Crystal  Symmetry  Functional  Mean Bader effective charge Q_B of Li [e]  Mean Bader effective charge Q_B of Sr [e]  Mean Bader effective charge Q_B of Cu [e]  Mean Bader effective charge Q_B of P [e]
LiSr₂CuP₂  #187  DFT (r2SCAN)  0.84  1.41  -0.04  -1.81